First-principles data

Cu2Al2Te3Se in C2, Al vacancy / r2SCAN+rVV10 with HSE06 band edges (remark: further charges may be stable) / transition level above valence band (-2/-3) 0.91 eV / transition level below conduction band (-2/-3) 1.14 eV
ZnMgSeS in R3m, sulfur vacancy / r2SCAN with HSE06 band edges (remark: further charges may be stable) / transition level above valence band (+2/0) 1.30 eV / transition level below conduction band (+2/0) 1.73 eV
SbAsTeSe$_{2}$ in R3m, selenium vacancy, site 3a at 0 0 0.39 / r2SCAN+rVV10 with HSE06 band edges (remark: further charges may be stable) / transition level above valence band (+2/0) 0.39 eV / transition level below conduction band (+2/0) 0.10 eV
monoclinic gallium sesquioxide, silicon-on-gallium substitution paired with a tin-on-gallium substitution / HSE (remark: at or just beyond a band edge in HSE06) / transition level above valence band (+2/0) 4.54 eV / transition level below conduction band (+2/0) -0.36 eV
ZrRhNaO$_{4}$ in Imma, hydrogen in an interstitial position / HSE / transition level above valence band (+1/0) 1.89 eV / transition level below conduction band (+1/0) 1.19 eV / transition level above valence band (0/-1) 2.22 eV / transition level below conduction band (0/-1) 0.86 eV
In$_{2}$BiSe$_{4}$ in P4/nnc, antimony-on-selenium substitution / r2SCAN+rVV10 with HSE06 band edges / transition level above valence band (+3/+2) 0.35 eV / transition level below conduction band (+3/+2) 1.94 eV / transition level above valence band (+2/+1) 0.38 eV / transition level below conduction band (+2/+1) 1.91 eV / transition level above valence band (0/-1) 0.77 eV / transition level below conduction band (0/-1) 1.52 eV
Ta$_{2}$SnO$_{6}$ in C2/c, titanium-on-tantalum substitution / HSE / transition level above valence band (-1/-2) 2.32 eV / transition level below conduction band (-1/-2) 0.71 eV
InAlAs2 in R3m, C on As's site, site 3a at 0 0 0.62 / r2SCAN+rVV10 with HSE06 band edges / transition level above valence band (0/-1) 0.04 eV / transition level below conduction band (0/-1) 1.34 eV
B1 magnesium monoxide, gallium-on-magnesium substitution paired with a gallium-on-magnesium substitution / HSE / transition level above valence band (+2/0) 5.26 eV / transition level below conduction band (+2/0) 1.28 eV / transition level above valence band (0/-2) 5.95 eV / transition level below conduction band (0/-2) 0.59 eV
BN in F-43m, C on N's site / PBE0 / transition level above valence band (+1/0) 0.67 eV / transition level above valence band (0/-1) 1.36 eV
sinoite (disilicon dinitride oxide), oxygen-on-nitrogen antisite / PBE0 / transition level above valence band (+1/-1) 4.95 eV
Al$_{2}$Si$_{2}$O$_{7}$ in C2/c, neodymium-on-aluminum substitution / r2SCAN with HSE06 band edges (remark: further charges may be stable; 4f levels left out) / transition level above valence band (+1/0) 1.75 eV / transition level below conduction band (+1/0) 5.44 eV / transition level above valence band (0/-2) 6.30 eV / transition level below conduction band (0/-2) 0.89 eV
alpha-bismuth orthotantalate, titanium-on-tantalum substitution / r2SCAN with HSE06 band edges (remark: further charges may be stable) / transition level above valence band (+2/-1) 1.02 eV / transition level below conduction band (+2/-1) 3.43 eV
MgAs$_{2}$ in I4$_{1}$22, silicon-on-arsenic substitution / DD-RSH-CAM / transition level above valence band (+1/0) 0.60 eV / transition level below conduction band (+1/0) 0.99 eV / transition level above valence band (0/-1) 0.71 eV / transition level below conduction band (0/-1) 0.88 eV
YLaTe$_{3}$ in Cmcm, magnesium-on-yttrium substitution / HSE / transition level above valence band (0/-1) 0.02 eV / transition level below conduction band (0/-1) 0.55 eV
Ca$_{4}$GeP$_{4}$ in P4$_{2}$/nmc, hydrogen in an interstitial position / HSE / transition level above valence band (+1/0) 0.78 eV / transition level below conduction band (+1/0) 0.03 eV
CuSrAs in P6$_{3}$/mmc, copper self-interstitial / r2SCAN with HSE06 band edges / transition level above valence band (+1/-1) 0.26 eV / transition level below conduction band (+1/-1) 0.27 eV
Au3SbS3 in R3c, N on S's site / r2SCAN with HSE06 band edges / transition level above valence band (0/-1) 0.82 eV / transition level below conduction band (0/-1) 1.19 eV
Bi4V2O11 in P-1, interstitial V / DD-RSH-CAM / transition level above valence band (+5/+4) 1.81 eV / transition level below conduction band (+5/+4) 2.23 eV / transition level above valence band (+4/+1) 1.99 eV / transition level below conduction band (+4/+1) 2.06 eV
stannite GaZn$_{2}$CuSe$_{4}$ in I$\bar{4}$2m, iron-on-zinc substitution / r2SCAN with HSE06 band edges (remark: further charges may be stable) / transition level above valence band (+1/0) 0.51 eV / transition level below conduction band (+1/0) 1.29 eV / transition level above valence band (0/-1) 1.79 eV / transition level below conduction band (0/-1) 0.01 eV
InZn$_{2}$AgS$_{4}$ in I$\bar{4}$2m, aluminum-on-zinc substitution / r2SCAN with HSE06 band edges / transition level above valence band (+1/0) 2.15 eV / transition level below conduction band (+1/0) 0.03 eV
amorphous Al2O3, interstitial Ag, mean over sites / HSE (remark: this method failed its lab check; a learned potential made the glass) / transition level above valence band (+1/-1) 4.28 eV / transition level below conduction band (+1/-1) 1.19 eV
Al$_{2}$SnB$_{2}$O$_{6}$F$_{2}$ in I4$_{1}$/amd, antimony-on-tin substitution / HSE (remark: further charges may be stable) / transition level above valence band (+1/0) 3.46 eV / transition level below conduction band (+1/0) 1.87 eV / transition level above valence band (0/-1) 3.85 eV / transition level below conduction band (0/-1) 1.48 eV / transition level above valence band (-1/-2) 4.33 eV / transition level below conduction band (-1/-2) 1.00 eV
AgZnVO4 in I-4, F on O's site / r2SCAN with HSE06 band edges / transition level above valence band (+1/0) 2.58 eV / transition level above valence band (0/-1) 3.57 eV
In$_{2}$Ca$_{3}$Si$_{3}$O$_{12}$ garnet, oxygen vacancy / r2SCAN with HSE06 band edges (remark: further charges may be stable) / transition level above valence band (+2/0) 3.26 eV / transition level below conduction band (+2/0) 2.40 eV
ZrSnF6 in P2/c, Dy on Sn's site / HSE (remark: 4f levels left out) / transition level above valence band (+1/-1) 3.89 eV / transition level below conduction band (+1/-1) 1.14 eV
wurtzite gallium mononitride in P6$_{3}$mc, lithium-on-gallium substitution paired with a manganese-on-gallium substitution / HSE / transition level above valence band (+1/0) 0.42 eV / transition level below conduction band (+1/0) 2.78 eV / transition level above valence band (0/-1) 1.25 eV / transition level below conduction band (0/-1) 1.95 eV / transition level above valence band (-1/-2) 1.83 eV / transition level below conduction band (-1/-2) 1.36 eV
Sc2Se3 in C2/m, Hf on Sc's site, site 4g at 0 0.33 0 / r2SCAN with HSE06 band edges / transition level above valence band (+1/0) 1.39 eV / transition level below conduction band (+1/0) 0.01 eV
Mo$_{3}$InLiO$_{8}$ in P3m1, hydrogen in an interstitial position / HSE / transition level above valence band (+1/0) 1.14 eV / transition level below conduction band (+1/0) 1.54 eV / transition level above valence band (0/-1) 2.54 eV / transition level below conduction band (0/-1) 0.14 eV
scandium orthoniobate in Pnc2, scandium-on-niobium antisite / r2SCAN with HSE06 band edges (remark: further charges may be stable) / transition level above valence band (+1/-1) 0.99 eV / transition level below conduction band (+1/-1) 3.93 eV / transition level above valence band (-1/-2) 1.35 eV / transition level below conduction band (-1/-2) 3.57 eV
m-zirconium(IV) oxide, nitrogen-on-oxygen substitution paired with a silicon-on-zirconium substitution / r²SCAN (remark: the host may rearrange around N_O–Si_Zr(+7); N_O–Si_Zr(+7) may not be converged; N_O–Si_Zr(+5) can rearrange into a lower defect; N_O–Si_Zr(+5) may not be converged) / transition level above valence band (+7/+5) -0.46 eV
InCd$_{2}$AgSe$_{4}$ in I$\bar{4}$2m, silver vacancy / r2SCAN+rVV10 with HSE06 band edges / transition level above valence band (0/-1) 0.07 eV / transition level below conduction band (0/-1) 1.13 eV